DFT results

At the DFT-r2SCAN level, Be1 Mg1 Sb4 Si2 (I4̄) shows a density of 4.38 g/cm^3, an energy relative to competing phases of 104 meV per atom and a cohesive energy per atom of 3.14 eV per atom. At the DFT-r2SCAN level, the thulium copper antimonide Tm₃Cu₃Sb₄ (I4̄3d) shows a density of 9.25 g/cm^3 and an energy relative to competing phases of 7 meV per atom. According to DFT-r2SCAN, LiMn₂In intermetallic (Fm3̄m) has a density of 5.67 g/cm^3, an energy relative to competing phases of 98 meV per atom, a cohesive energy per atom of 2.70 eV per atom and a DOS at the Fermi level of 0.18 per eV per atom. At the DFT-r2SCAN level, Ag2 Ge1 Hg1 Te4 (I4̄) shows a density of 6.42 g/cm^3, an energy relative to competing phases of -10 meV per atom and a cohesive energy per atom of 2.52 eV per atom. At the DFT-r2SCAN level, Co2Ni6Cu2H5 (P-3m1) shows a density of 8.47 g/cm^3, a cohesive energy per atom of 3.76 eV per atom and a DOS at the Fermi level of 0.49 per eV per atom. According to r²SCAN+rVV10, As1 Ga1 Se1 (R3̄m) has a density of 4.96 g/cm^3, an energy relative to competing phases of 55 meV per atom and a cohesive energy per atom of 3.36 eV per atom. As measured, TaC (NaCl type, Fm-3m) has a cohesive energy of 8.49 eV per atom. As measured, TaC (fcc, Fm-3m) has a density of 14.5 g/cm³. According to r²SCAN+rVV10, TaC (P63/mmc) has a density of 14.52 g/cm^3, an energy relative to competing phases of 10 meV per atom, a cohesive energy per atom of 8.73 eV per atom and a DOS at the Fermi level of 0.24 per eV per atom. In the lab, TcOF4 (P63/m) shows a density of 3.42 g/cm³ (single crystal, trimeric form, X-ray density, X-ray diffraction). At the r²SCAN+rVV10 level, TcOF4 (C2/c) shows a density of 3.962 g/cm^3, an average nearest-neighbour interatomic distance of 1.779 Å, an a-axis length of 18.04 Å, a lattice parameter b of 5.467 Å, a c-axis length of 14.14 Å and a lattice parameter β (conventional cell) of 114.1 degrees. At the DFT-r2SCAN level, the molybdenum osmium boride MoOsB₃ (P6₃mc) shows a density of 10.75 g/cm^3, an energy relative to competing phases of 115 meV per atom, a cohesive energy per atom of 6.74 eV per atom and a DOS at the Fermi level of 0.24 per eV per atom. According to a learned potential, glassy As₆Sb₁₇Te₇₇ has a density of 5.982 g/cm^3, a number density of 29.182 atoms/nm³ and an average number of nearest neighbors per atom of 2.924. According to DFT-r2SCAN, the lanthanum oxide La₂O (R3̄m) has a density of 6.28 g/cm^3, an energy relative to competing phases of 156 meV per atom and a cohesive energy per atom of 5.46 eV per atom. At the DFT-r2SCAN level, Ag2CuAsS4 (I-4) shows a density of 4.77 g/cm^3, an energy relative to competing phases of 13 meV per atom and a cohesive energy per atom of 3.23 eV per atom. According to r²SCAN+rVV10, glassy As₂₉S₇₁ (remark: a learned potential made the glass) has a density of 2.78 g/cm^3. At the DFT-PBEsol level, the hafnium zirconium nitride HfZr₄N₅ (I4/m) shows a density of 8.69 g/cm^3, an energy relative to competing phases of 13 meV per atom and a DOS at the Fermi level of 0.32 per eV per atom. At the DFT-r2SCAN level, Y₂Au₂In intermetallic (P4/mbm) shows a density of 9.75 g/cm^3, an energy relative to competing phases of -8 meV per atom, a cohesive energy per atom of 4.41 eV per atom and a DOS at the Fermi level of 0.64 per eV per atom. At the DFT-r2SCAN level, MnCu₄Sn intermetallic (F4̄3m) shows a density of 8.56 g/cm^3, an energy relative to competing phases of 5 meV per atom, a cohesive energy per atom of 3.72 eV per atom and a DOS at the Fermi level of 0.15 per eV per atom.